Simulation summary

Compound & Space group & Theory & Result \\
\hline
Rb$_{3}$P$_{6}$N$_{11}$ & P4$_{1}$32 & DFT-r2SCAN & electron Frohlich coupling 2.59; electron polaron binding 136 meV; electron polaron mass 1.0 m_e; hole Frohlich coupling 4.32; hole polaron binding 233 meV; hole polaron mass 4.9 m_e \\
double perovskite Ca$_{2}$ScNbO$_{6}$ & - & DFT-r2SCAN & electron Frohlich coupling 2.59; electron polaron binding 215 meV; mean longitudinal polar phonon 80 meV \\
ZnIn$_{2}$SeS$_{3}$ & P1 & r2SCAN+rVV10 and r2SCAN & electron Frohlich coupling 0.560; electron polaron binding 19 meV; electron polaron mass 0.21 m_e; hole Frohlich coupling 1.07; hole polaron binding 35 meV; mean longitudinal polar phonon 33 meV \\